Task: estimate the a learned potential, harmonic, at constant volume, without any electrons' part, on a structure that the potential relaxed and DFT didn't result for Nb2TiTe6 in P-31m.
Answer: harmonic heat capacity at 298 K by a learned potential 216.0 J/(mol K)